Simulation summary

[r2SCAN+rVV10] K2SbBr5 (No. 5): mean electron effective mass = 0.45 electron masses
[PET-MAD-S 1.6 (machine-learned potential)] ZrTa8Nb2(0 0 1) slab (No. 12), 7.1 Å thick film: surface energy = 2.78 J/m²
[r2SCAN with HSE06 band edges] Ba3Ir(CN)3 (No. 176), point defect V_N, growth conditions most conducive to defect formation: formation energy with Fermi level at valence band top (charge -1) = 2.29 eV
[PET-OMAD-S+D3(BJ) (machine-learned potential)] YAgSSe (No. 35), neutral point defect V_Y (next to 4 S and 2 Se), vs. pure elements, 32 atoms/cell: formation energy = 7.68 eV